- PtLuP (space group P-6m2, #187): r²SCAN+SOC formation enthalpy -1.41 eV/atom
- CaBaAsI (space group R3m, #160): r²SCAN+rVV10 basal-plane hole effective mass 2.7 m_e, c-axis hole mass mh,c 3.6 m_e
- amorphous Ni58Zr35Si7: r2SCAN (remark: a learned potential made the glass) specific heat capacity in the harmonic approximation at 500 K 0.358 J/(g K), specific heat capacity in the harmonic approximation at 600 K 0.360 J/(g K)
- NiCoLa2C (space group P4/mmm, #123): r2SCAN CIELAB lightness L* 79, CIELAB a* 0.00, CIELAB b* 7, CIELAB chroma 7
- Nd4B4O11F2 (space group C2/c, #15): r2SCAN K0 151 GPa
- Ti3CSe (space group Cmcm, #63): r2SCAN Fermi velocity vF (rms) 0.28 ×10⁶ m/s, logarithmic moment ωln of the Eliashberg function 24 meV, root-mean-square phonon energy ħω_2 weighted by electron–phonon coupling 33 meV, product λ⟨ω²⟩ of electron-phonon coupling strength and mean-square phonon energy 390 meV², phonon energy at which the cumulative electron-phonon coupling λ(ω) reaches half its total 27 meV, high-energy cut-off of the phonon spectrum 84 meV
- C9H10AsNO4 (space group P-1): r²SCAN+rVV10 average Bader volume per C atom 10.2 Å3, average Bader volume per H atom 4.9 Å3, average Bader volume per As atom 9.0 Å3, average Bader volume per O atom 17.7 Å3, average Bader volume per N atom 13.5 Å3
- UPt3Rb2Se6 (space group Fmmm, #69): r²SCAN+rVV10 valence band effective density of states Nv at 300 K 5.1e+19 cm^-3, ΔE to next VB (same spin) 0.15 eV, absolute VBM↑–VBM↓ separation 0.42 eV
- interface of Zn0.625Cd0.375S0.5Se0.5 with Zn0.9375Cd0.0625Se, pseudomorphic on GaAs(001): HSE06 + spin-orbit coupling Ec(Zn0.9375Cd0.0625Se) - Ec(Zn0.625Cd0.375S0.5Se0.5) 0.270 eV, Ev(Zn0.625Cd0.375S0.5Se0.5) - Ev(Zn0.9375Cd0.0625Se) -0.253 eV, calculated band gap of Zn0.625Cd0.375S0.5Se0.5 2.213 eV, calculated band gap of Zn0.9375Cd0.0625Se 2.230 eV
- SnLiNaO3 (space group C2/m, #12): r2SCAN number of 5s electrons per tin atom in filled states 0.7, Sn 5s-band center vs. VBM (occupied states) -5.44 eV, number of 5p electrons per tin atom in filled states 0.9, Sn 5p-band center vs. VBM (occupied states) -2.99 eV, number of 2p electrons per oxygen atom in filled states 5.1, O 2p-band center vs. VBM (occupied states) -1.40 eV
- Nb3Hf2P2 (space group C2/m, #12): r2SCAN average Bader volume per Hf atom 15.6 Å3, average Bader volume per Nb atom 17.4 Å3, average Bader volume per P atom 18.9 Å3
- Al2Y3Si2 (space group Immm, #71): r2SCAN B/G 1.36, longitudinal sound velocity 6.37 km/s, transverse sound velocity 3.88 km/s, mean sound speed 4.29 km/s, Debye temperature 455 K, lower limit of lattice thermal conductivity 1.0 W/(m K)
- RuMgNd2O6 (space group P21/c, #14): r2SCAN C44 89.8 GPa, C55 70.0 GPa, C66 73.2 GPa, C15 12.0 GPa, C25 -10.6 GPa, C35 -3.3 GPa
- Sn2CaS4 (space group Pnma, #62): HSE06 calculated Eg 1.98 eV
- CsAlF4·2H2O (space group C2/c, #15), free carriers (electrons): r²SCAN + spin-orbit coupling max. power factor/τ (T = 300 K) 3.0 ×10¹⁰ W/(m K² s), max. power factor/τ (T = 600 K) 8.2 ×10¹⁰ W/(m K² s), max. power factor/τ (T = 900 K) 15 ×10¹⁰ W/(m K² s)
- Ca2ZnSb2 (space group Pnma): r²SCAN+rVV10 electric field gradient Vzz at Zn 2.16 ×10²¹ V/m², zinc electric field gradient (EFG) asymmetry parameter 0.59, Zn quadrupolar coupling constant CQ (absolute value) 6.36 MHz, highest zero-field quadrupole resonance frequency of the Zn nuclei 1.80 MHz
- Pr5Si3 (space group I4/mcm, #140): r2SCAN (remark: 4f moments left out) logarithmic volume derivative of the magnetic moment 1.05, bulk modulus 56.3 GPa
- Al2Pt5Pd5 (space group C2/m, #12): r2SCAN electric field gradient Vzz at Al -0.94 ×10²¹ V/m², aluminum electric field gradient (EFG) asymmetry parameter 0.97, Al quadrupolar coupling constant CQ (absolute value) 3.34 MHz, highest zero-field quadrupole resonance frequency of the Al nuclei 0.887 MHz
- CdIrRbH6 (space group P312, #149): r2SCAN convex hull distance ΔE_hull 0.0 meV per atom, cohesion energy 2.82 eV/atom, density 5.17 g/cm³, DFT+SOC formation energy -0.267 eV/atom
- melt-quenched amorphous zirconium strontium oxide (Zr0.95Sr0.05O1.95): r²SCAN+rVV10 (remark: a learned potential made the glass; this method failed its lab check; its conductivities tend to be low) Allen–Feldman thermal conductivity κAF at T = 100 K 0.492 W/(m K), Allen–Feldman thermal conductivity κAF at T = 150 K 0.706 W/(m K), Allen–Feldman thermal conductivity κAF at T = 200 K 0.857 W/(m K), Allen–Feldman thermal conductivity κAF at T = 250 K 0.961 W/(m K), Allen–Feldman thermal conductivity κAF at T = 400 K 1.12 W/(m K), Allen–Feldman thermal conductivity κAF at T = 500 K 1.17 W/(m K)
- Rh3TlCs2F12 (space group R-3m, #166): r2SCAN convex hull distance ΔE_hull 0.0 meV per atom, cohesion energy 3.84 eV/atom, density 5.41 g/cm³, DFT+SOC formation energy -2.144 eV/atom
- (10-10)-oriented dinickel germanide surface (space group P63/mmc, #194), terminated by half a layer of Ni, with NiGe beneath: r2SCAN half the trace of the surface stress tensor (tensile positive) 3.0 N/m
- alpha-ruthenium tetraphosphide: r2SCAN rigidity modulus 115 GPa, modulus of elasticity 277 GPa, Poisson's coefficient ν 0.21, density 4.82 g/cm³, bulk modulus 157 GPa, universal anisotropy factor AU 0.36 [expt.: density 4.86 g/cm³ (r (CdP4 type), 298 K, X-ray density)]
- Zn3Pd2La (space group P6/mmm, #191): r2SCAN CIELAB lightness L* 78, CIELAB b* 12, CIELAB chroma 14
- Nb2Zr2SrBa3O12 (space group R-3, #148): r2SCAN rigidity modulus 41 GPa, modulus of elasticity 109 GPa
- VCo5 (space group Cmmm): derived from the RPA on the volume (on r²SCAN's orbitals) ρ_RPA 8.80 g/cm³
- In2CoLa5 (space group Pbam, #55): r2SCAN rigidity modulus 15 GPa, modulus of elasticity 40 GPa
- InPd6Ba2Ge (space group C2/m, #12): r2SCAN reflectance at 450 nm 54 %, reflectance at 550 nm 51 %, reflectance at 633 nm 50 %, reflectance at 650 nm 49 %
- melt-quenched amorphous Te-As-Ga-Si (41 at.% As, 9 at.% Ga and 8 at.% Si, balance Te): a learned potential density 4.945 g/cm³, number density of atoms 32.076 atoms/nm³, MCN 2.848
- G-type lanthanum pyrosilicate, interstitial La (La_i) diffusion, ion charge: 3, path: the easiest: r²SCAN on a learned potential's paths migration energy ΔEm 2.00 eV
- Ru2HoBa3O9 (space group P63/mmc, #194): HSE06 (remark: 4f levels left out) calculated Eg^dir 1.70 eV
- SrCaYRuO6 (space group Pc): r2SCAN largest sphere-integrated spin magnetic moment 1.60 μB, energy difference E_non-AM − EAM between the most stable non-altermagnetic and altermagnetic orders -0.3 meV per magnetic atom